We ran DFT-r2SCAN on the (100) surface of Sr2Pd (space group Pnma) (ending in Sr over Sr) and found that its surface energy is 0.41 J/m2.
We ran DFT-r2SCAN on the GaOTi2(21-30) surface (space group #194) and found that its surface energy is 1.63 J/m2.
When the (10-10) surface of Y3CoAlS7 (space group P63) (ending in half a plane of Co over S, S, S, Y, Y, S, AlS, Y, S, S, S, S, Y, AlS, S, Y, Y, S, S, S and 2 Co) is calculated with DFT-r2SCAN, the surface energy is 0.64 J/m2.
We ran DFT-r2SCAN on the B2Co2Ta(1 1 2) surface (space group #12) and found that its surface energy is 2.71 J/m2.
We ran DFT-r2SCAN on the calcium pyrotantalate(1 1 0) surface (space group #12) and found that its surface energy is 0.84 J/m2.
We ran DFT-r2SCAN on the B4Hf2N4Zr5(10-17) surface (space group #160) and found that its surface energy is 2.43 J/m2.
When the BaBi2Mg4Sn(10-17) surface (space group #166) is calculated with DFT-r2SCAN, the surface energy is 0.53 J/m2.
We ran DFT-r2SCAN on the NiO2Sb(0 1 0) surface (space group #20) (thickness t = 8.4 Å) (remark: doubtful: it includes the strain energy of another functional's geometry) and found that its surface energy is 1.41 J/m2.
We ran DFT-PBEsol on the CoCrMn2(1 1 0) surface (space group #123) (thickness t = 4.0 Å) (remark: doubtful) and found that its surface energy is 2.76 J/m2.
When the Gd8H3K8N3O13(10-11) surface (space group #166) is calculated with DFT-r2SCAN, the surface energy is 0.50 J/m2.
When the CuLaSn(0001) surface (space group #194) (outermost layer half a plane of La, subsurface CuSn) is calculated with DFT-r2SCAN, the surface energy is 1.20 J/m2.
When the Ag2GeMgO4(1 2 3) surface (space group #82) is calculated with DFT-r2SCAN (remark: may be polar), the surface energy is 0.99 J/m2.
We ran DFT-r2SCAN on the As6BeSi3Zn2(1 0 0) surface (space group #33) and found that its surface energy is 0.74 J/m2.
We ran DFT-r2SCAN on the (130) surface of LaSnH (space group Cmcm) and found that its surface energy is 0.79 J/m2.
We ran PET-OMat-S (machine-learned potential) on the (110) surface of Y4ZnAl (space group P4/mmm) (9.9 Å film) and found that its surface energy is 0.87 J/m2.
When the MnNi2(1 3 0) surface (space group #71) is calculated with DFT-r2SCAN, the surface energy is 2.10 J/m2.
We ran r2SCAN+rVV10 on the Gd5IrTe4(0 0 1) surface (space group #87) and found that its surface energy is 0.65 J/m2.
When the Ni2P2Sc(1 0 0) surface (space group #139) (thickness t = 7.4 Å) is calculated with r2SCAN+rVV10, the surface energy is 1.92 J/m2.
When the SnTe4Y2(1 0 0) surface (space group #12) is calculated with r2SCAN+rVV10 (remark: may be polar), the surface energy is 0.53 J/m2.
We ran DFT-r2SCAN on the GaInO5Sn(2 0 -3) surface (space group #10) (remark: may be polar) and found that its surface energy is 1.07 J/m2.
We ran DFT-PBEsol on the Al2Co4MnSc(1 1 1) surface (space group #123) and found that its surface energy is 2.53 J/m2.
When the (20-21) surface of Sc3Pd2In3 (space group P-62m) is calculated with DFT-r2SCAN, the surface energy is 1.25 J/m2.
We ran DFT-PBEsol on the (100) surface of BaCoSi2 (space group Pmmn) (5.8 Å film) and found that its surface energy is 1.19 J/m2.
When the GeO3Sn(0001) surface (space group #148) is calculated with r2SCAN+rVV10, the surface energy is 0.14 J/m2.
When the Au3Zr(0 0 1) surface (space group #59) is calculated with r2SCAN+rVV10, the surface energy is 1.67 J/m2.
We ran r2SCAN+rVV10 on the GaNaTe2(1 1 0) surface (space group #140) (remark: may be polar) and found that its surface energy is 0.71 J/m2.
We ran SevenNet-0 (machine-learned potential) on the (100) surface of YbGa2Al2 (space group I4/mmm) (4.1 Å film) and found that its surface energy is 0.75 J/m2.
When the MoSi(2 1 0) surface (space group #221) is calculated with DFT-r2SCAN, the surface energy is 1.52 J/m2.
We ran r2SCAN+rVV10 on the samarium(III) telluride(0 1 1) surface (space group #71) and found that its surface energy is 0.42 J/m2.
We ran PET-OMAD-S (machine-learned potential) on the As2HfMg(11-20) surface (space group #160) (thickness t = 5.7 Å) and found that its surface energy is 1.17 J/m2.
When the Ge2IrLaRh(1 0 0) surface (space group #129) (outermost layer Ge2IrLaRh, subsurface Ge2IrLaRh) is calculated with DFT-r2SCAN, the surface energy is 1.30 J/m2.
We ran DFT-r2SCAN on the (210) surface of B20 MnSi (space group P213) and found that its surface energy is 1.85 J/m2.